First-principles data

When BaZnOTe in P63mc (at 300 K) is calculated with r2SCAN+rVV10, the median heat-carrier speed in the most thermally conductive direction is 1.4 km s⁻¹ and the median lifetime of heat-carrying phonons along the direction of highest thermal conductivity is 16 ps. When Tl2HfSe3 in P21/m (at 300 K) is calculated with r2SCAN+rVV10, the median heat-carrier speed in the most thermally conductive direction is 1.2 km s⁻¹ and the median lifetime of heat-carrying phonons along the direction of highest thermal conductivity is 6.3 ps. When CaPtIrO6 in P-31c (at 300 K) is calculated with r²SCAN, the median speed of heat-carrying phonons along the lowest-κ direction is 1.3 km s⁻¹ and the median lifetime of the phonons responsible for heat conduction along the hardest heat-flow direction is 19 ps.